DFT results

With dielectric-dependent PBE0, we obtain for amorphous Hf0.6Al0.4O1.8 on Ge (remark: a learned potential made the glass; this method failed its lab check) a calculated forbidden gap width of the dielectric of 6.582 eV.